At the r2SCAN, calibrated level, ThFe2SiC [Cmcm] (element: Fe) shows a Mössbauer isomer shift (IS) of iron-57 of 0.11 mm/s.